DFT results

Crystal  Case  Functional  Onset of strong absorption (10 per μm) [eV]  Reflectance at 589 nm [%]  Refractive index at 589 nm  Extinction coefficient at 589 nm  Refractive index at 193 nm  Extinction coefficient at 193 nm
wolframite-type NiWO$_4$  +1% biaxial strain in the (010) plane  HSE06 hybrid DFT  4.495  16.34  2.357  0.000  2.325  1.380